First-principles data

PtMoSe4 (space group C2/m) by rVV10 → calculated density 7.566 g cm⁻³, average distance from each atom to its closest neighbor 2.579 Å, cell length a 12.86 Å, unit-cell edge length b 3.592 Å, lattice parameter c 6.639 Å, interaxial angle β in the conventional cell 119.7 degrees
Mg3InN (space group Pm-3m) by HSE06 → calculated density 4.03 g cm⁻³, energy relative to competing phases 125 meV/atom
ScTe2 (space group Pnma) by r²SCAN+U+rVV10 → calculated density 5.33 g cm⁻³, energy relative to competing phases 104 meV/atom
amorphous Ta50Bi20Pb15Ti15 oxide by r²SCAN+rVV10 (remark: a learned potential made the glass) → mass density (ρ) 7.673 g cm⁻³, Young's modulus E 66.8 GPa, cation coordination number (mean) 5.72, bond length (mean) 2.123 Å, E_form -2.64 eV atom⁻¹
SrNi2(AsO4)2 (space group R-3) by r²SCAN+U+rVV10 → calculated density 5.23 g cm⁻³, energy relative to competing phases 9 meV/atom
amorphous Si0.84Al0.1B0.06O1.92 by r²SCAN+rVV10 (remark: a learned potential made the glass) → mass density (ρ) 2.24 g cm⁻³
Si4C4O (space group P-3m1) by r2SCAN → calculated density 3.20 g cm⁻³, energy relative to competing phases 121 meV/atom, cohesive energy 6.39 eV atom⁻¹
ZnVO3 (space group C2/c) by r²SCAN+U → calculated density 5.06 g cm⁻³
Magnéli phase W10O29 by r²SCAN+U → calculated density 7.08 g cm⁻³ [experiment: density = 7.16 g/cm³ (β, theoretical (X-ray) density)]
vanadia (space group P42/m) by r²SCAN+U+rVV10 → calculated density 3.89 g cm⁻³, energy relative to competing phases 60 meV/atom [experiment: V2O5 (orthorhombic, Pmmn): density = 3.36 g/cm³]
lanthanum nickel manganese oxide (space group Cc) by r²SCAN+U → calculated density 6.75 g cm⁻³, energy relative to competing phases 59 meV/atom
niobium diphosphide (space group C2/m) by PBEsol → calculated density 5.49 g cm⁻³, energy relative to competing phases -24 meV/atom, density of states at the Fermi level 0.07 per eV per atom [experiment: density = 5.392 g/cm³ (X-ray)]
cubic cesium hexabromohafnate, starting from the I4/m structure by r2SCAN → calculated density 4.644 g cm⁻³, average distance from each atom to its closest neighbor 2.900 Å, cell length a 10.97 Å, shortest Hf nearest-neighbor distance 2.619 Å [experiment: a = 10.91 Å (K2PtCl6 type)]
LaPdGa2Ge (space group Imm2) by r2SCAN → calculated density 7.76 g cm⁻³
PdPtBe4 (space group Pmn21) by r2SCAN → calculated density 9.06 g cm⁻³, energy relative to competing phases 37 meV/atom, cohesive energy 4.69 eV atom⁻¹, density of states at the Fermi level 0.23 per eV per atom
TmBiO3 (space group R3c) by r2SCAN → calculated density 9.25 g cm⁻³, energy relative to competing phases 42 meV/atom